Simulation summary

Ca2 La2 Ru1 (space group P4/mmm) / DFT-r2SCAN / cell volume (5 atoms) 178.4 Å³